DFT results

| Crystal | Space group | Functional | Result |
|---|---|---|---|
| MoZrTe8 | P422, no. 89 | PET-OMAD-S (machine-learned potential) | conventional cell volume 289.7 Å³; number of atoms in the cell 10; volume per atom 28.97 Å³ |
| Ta3SrO4 | C2/m, no. 12 | r2SCAN | conventional cell volume (128 atoms) 1901 Å³; volume per atom 14.85 Å³ |
| Th2MgSi2 | P4/mbm | PBEsol | conventional cell volume 228.0 Å³; number of atoms in the cell 10; volume per atom 22.80 Å³ |
| Ca3Zn | P-6m2 | HSE06 | conventional cell volume 148.5 Å³; number of formula units Z 1 |
| NiAg2Rb3Cl8 | P-3m1, no. 164 | r2SCAN+U+rVV10 | conventional cell volume (Z = 1) 385.7 Å³ |
| AlTe | R-3m, no. 166 | PBEsol+D3 | conventional cell volume (hexagonal axes, Z = 6) 359.2 Å³ |
| La2AsTe | C2/m, no. 12 | HSE06 | conventional cell volume 252.2 Å³; number of atoms in the cell 8 |
| YSe2 | Immm | MACE-MPA-0 (machine-learned potential) | conventional cell volume (12 atoms) 300.1 Å³; volume per atom 25.01 Å³ |